Simulation summary

formula  space group  method  bulk modulus [GPa]
Cu$_{4}$NbMg  F$\bar{4}$3m  PBEsol  146